Simulation summary

compound & symmetry & functional & result \\
\hline
CrMn2Ir5 & Pbam & r2SCAN meta-GGA & unit-cell volume (16 atoms) 219.5 Å³ \\
AuCs$_2$F$_6$Ni & Fm$\bar{3}$m, no. 225 & CHGNet 0.3.0 (machine-learned potential) & unit-cell volume 679.6 Å³; number of atoms in the cell 40 \\
HfK$_2$S$_4$SeZn$_2$ & C2/c, no. 15 & r2SCAN meta-GGA & unit-cell volume 972.0 Å³; number of atoms in the cell 40 \\
La$_2$P$_3$Pd$_4$ & I$\bar{4}$m2, no. 119 & HSE06 hybrid DFT & unit-cell volume (18 atoms) 336.9 Å³; volume per atom 18.72 Å³ \\
CaLu2O4 & Pnma & DFT (PBEsol) & unit-cell volume (28 atoms) 361.8 Å³; volume per atom 12.92 Å³ \\
PdGeS3 & Pmma & r2SCAN+rVV10 & unit-cell volume 213.4 Å³; number of formula units Z 2; volume per atom 21.34 Å³ \\
Cs$_2$Hg$_2$MgTe$_4$ & Ibam, no. 72 & r2SCAN meta-GGA & unit-cell volume 1421 Å³; number of atoms in the cell 36 \\
GeO$_4$Ti & F$\bar{4}$3m, no. 216 & DFT (PBEsol) & unit-cell volume (Z = 4) 543.3 Å³; volume per atom 22.64 Å³ \\
Ga$_2$N$_2$V$_5$Zr & Amm2, no. 38 & DFT (PBEsol) & unit-cell volume 247.4 Å³; number of formula units Z 2 \\
Ag2GaFeTe4 & I-4 & PET-OMat-S (machine-learned potential) & unit-cell volume 491.1 Å³; number of formula units Z 2 \\
F$_6$Hg$_2$SSi & Fd$\bar{3}$m, no. 227 & r2SCAN meta-GGA & unit-cell volume 1153 Å³; number of formula units Z 8 \\
Sr8AuZn2 & P-1 & r2SCAN meta-GGA & unit-cell volume (11 atoms) 494.5 Å³; volume per atom 44.95 Å³ \\